Computed values

Calculations on Mg4PdAu3 (R-3m) with DFT (r2SCAN) yield a density of states at the Fermi level of 0.24 per eV per atom.
With DFT (r2SCAN), we obtain for Zr6CoZn5 (Immm) a density of states at the Fermi level of 0.53 per eV per atom.